## alphaII-vanadyl phosphate, F replacing O (F_O), 8g site at (0.05, 0.73, 0.78)
r2SCAN+rVV10 with HSE06 band edges results
remark: further charges may be stable
ZPL (h⁺ capture at q = 0): 2.11 eV
Franck–Condon shift for hole capture at charge 0: 0.83 eV
average vibrational quantum for hole capture by a center of charge 0: 100 meV
HR factor S, lower limit (h⁺ capture, charge state 0): 8.3
classical barrier height Eb for nonradiative h⁺ capture at q = 0: 0.50 eV
peak photon energy emitted if hole capture by the 0 charge state is radiative: 1.28 eV

## Pt₄Ni(110) surface [I4/m, no. 87], slab thickness = 8.6 Å
GGA-PBEsol results
net magnetization: 0.21 μB per atom

## Sr2Cu(AsO4)2 [C2/m]
r2SCAN+U results
enthalpy of formation: -2.13 eV per atom

## Au₄Al₃ [I4/mmm, no. 139]
r²SCAN results
ħω_max: 44 meV

## Na4PdU3N8 [C2/m]
r²SCAN results
electron density-of-states effective mass: 5.4 m_0
effective density of states in the conduction band at 300 K: 3.2e+20 cm^-3
CB1–CB2 separation: 0.20 eV
hole mass: 3.0 m_0
hole DOS mass mdh: 5.5 m_0
NV (300 K): 3.2e+20 cm^-3

## HgZnS2 [Pmn21]
r2SCAN+SOC results
SOC-induced valence-band spin splitting: 6 meV
spin-splitting parameter α of the valence band: 0.28 eV Å
magnitude of the conduction-band spin splitting: 0.00 meV
spin-splitting strength α in the conduction band: 0.05 eV Å

## Fe5Ni6Pd [Cmmm]
r²SCAN results
enthalpy of formation: -0.09 eV per atom

## ferrous metasilicate orthopyroxene
revPBE results
enthalpy of formation: -1.89 eV per atom
experiment: formation enthalpy -285 kcal/mol (orthoferrosilite)

## Sc3RuCoAl2Ga2 [Pm]
optPBE-vdW results
cell volume per atom: 16.9 A^3/atom

## LiCa3Si2N5 [C2/c]
r²SCAN results
Si–N nearest-neighbor distance: 1.71 Å
Li–N nearest-neighbor distance: 2.00 Å
Ca–N nearest-neighbor distance: 2.34 Å

## SrMg3Si2 [C2/m]
HSE06+SOC results
σ/τ in the direction of maximum conductivity at zero doping and T = 300 K: 190 ×10¹⁸ per Ω m s
σ/τ in the direction of maximum conductivity at zero doping and T = 600 K: 190 ×10¹⁸ per Ω m s
σ/τ in the direction of maximum conductivity at zero doping and T = 900 K: 180 ×10¹⁸ per Ω m s
undoped electrical conductivity over relaxation time along the second principal axis at 300 K: 190 ×10¹⁸ per Ω m s
undoped electrical conductivity over relaxation time along the second principal axis at 600 K: 180 ×10¹⁸ per Ω m s
undoped electrical conductivity over relaxation time along the second principal axis at 900 K: 160 ×10¹⁸ per Ω m s

## 2H-tungsten diselenide, interstitial C atom (Cᵢ), optimal growth conditions for forming the defect
r2SCAN+rVV10 with HSE06 band edges results
formation energy (charge +2, Fermi level at VBM): 4.15 eV
formation energy (charge +1, Fermi level at VBM): 3.56 eV
formation energy (charge 0, Fermi level at VBM): 3.52 eV
formation energy (charge -1, Fermi level at VBM): 4.25 eV
formation energy (charge -2, Fermi level at VBM): 5.35 eV

## Na₂Li₂CaP₂ [R3̄m, no. 166], same cell size and shape as Na₂Li₂SrP₂
SG4 results
remark: doubtful
⟨ε∞⟩: 8.354
n_avg (long-wavelength limit, mean over directions): 2.890

## BaIr₂GaGe [P4/nmm, no. 129]
r²SCAN results
enthalpy of formation: -0.59 eV per atom

## Sr₃Zn₃Bi [P6₃/m, no. 176]
r²SCAN results
calculated bandgap energy: 0.00 eV

## InCrO4 [Cmcm]
r2SCAN+U results
stiffness matrix element C11: 191 GPa
stiffness matrix element C12: 66.8 GPa
stiffness matrix element C13: 67.6 GPa
stiffness matrix element C22: 84.8 GPa
stiffness matrix element C23: 52.0 GPa
stiffness matrix element C33: 152 GPa